1. wolframite-type zinc tungsten oxide, temperature: 900, bands: hse06, doping: 19: Boltzmann transport with scattering in proportion to the density of states (r2SCAN's bands fitted to HSE06's, with spin-orbit coupling) Seebeck coefficient with 10¹⁹ electrons per cm³ at 900 K, with scattering in proportion to the density of states -441 μV/K, Seebeck coefficient with 10¹⁹ holes per cm³ at 900 K, with scattering in proportion to the density of states 621 μV/K